Simulation summary

InBiLa₂O₇ (Imma), electrons as charge carriers; HSE06+SOC; maximum power factor divided by relaxation time at 300 K 2.6 ×10¹⁰ W/(m K² s); maximum power factor divided by relaxation time at 600 K 7.0 ×10¹⁰ W/(m K² s); maximum power factor divided by relaxation time at 900 K 12 ×10¹⁰ W/(m K² s)
SrLaCuTe2S (Cmcm), holes; r2SCAN+SOC (remark: The undoped crystal's own electrons and holes change the coefficient by 10 μV/K or more up to 10¹⁸ per cm³ at 900 K, and the second set's often at heavier doping and lower temperature too. Those values hang on the gap, and on giving electrons and holes the same relaxation time. r2SCAN usually makes a gap too narrow. HSE06 gives these bands a gap of 1.07 eV); maximum power factor divided by relaxation time at 300 K 7.1 ×10¹⁰ W/(m K² s); maximum power factor divided by relaxation time at 600 K 18 ×10¹⁰ W/(m K² s); maximum power factor divided by relaxation time at 900 K 31 ×10¹⁰ W/(m K² s)
CaBi2Ta2O9 (Cmc21), holes; r2SCAN+SOC (remark: The holes are so heavy that they may hop rather than move in bands, which the calculation assumes); maximum power factor divided by relaxation time at 300 K 13 ×10¹⁰ W/(m K² s); maximum power factor divided by relaxation time at 600 K 19 ×10¹⁰ W/(m K² s); maximum power factor divided by relaxation time at 900 K 20 ×10¹⁰ W/(m K² s)
NiY₆Br₁₀ (P1̄), hole transport; HSE06+SOC; maximum power factor divided by relaxation time at 300 K 7.7 ×10¹⁰ W/(m K² s); maximum power factor divided by relaxation time at 600 K 12 ×10¹⁰ W/(m K² s); maximum power factor divided by relaxation time at 900 K 13 ×10¹⁰ W/(m K² s)
ThCu₂K₂S₄ (C2/m), hole transport; r2SCAN+SOC (remark: The undoped crystal's own electrons and holes change the coefficient by 10 μV/K or more up to 10¹⁸ per cm³ at 900 K, and the second set's often at heavier doping and lower temperature too. Those values hang on the gap, and on giving electrons and holes the same relaxation time. r2SCAN usually makes a gap too narrow. HSE06 gives these bands a gap of 1.95 eV); maximum power factor divided by relaxation time at 300 K 12 ×10¹⁰ W/(m K² s); maximum power factor divided by relaxation time at 600 K 18 ×10¹⁰ W/(m K² s); maximum power factor divided by relaxation time at 900 K 21 ×10¹⁰ W/(m K² s)
Ba2AgSbO6 (I4/m), electrons; HSE06+SOC; maximum power factor divided by relaxation time at 300 K 23 ×10¹⁰ W/(m K² s); maximum power factor divided by relaxation time at 600 K 43 ×10¹⁰ W/(m K² s); maximum power factor divided by relaxation time at 900 K 52 ×10¹⁰ W/(m K² s)
La₂Sr₂O₅ (Cmce), hole transport; HSE06+SOC; maximum power factor divided by relaxation time at 300 K 10 ×10¹⁰ W/(m K² s); maximum power factor divided by relaxation time at 600 K 22 ×10¹⁰ W/(m K² s); maximum power factor divided by relaxation time at 900 K 27 ×10¹⁰ W/(m K² s)
SnCdCu₂TeSe₃ (Cm), electrons as charge carriers; HSE06+SOC; maximum power factor divided by relaxation time at 300 K 1.8 ×10¹⁰ W/(m K² s); maximum power factor divided by relaxation time at 600 K 7.2 ×10¹⁰ W/(m K² s); maximum power factor divided by relaxation time at 900 K 15 ×10¹⁰ W/(m K² s)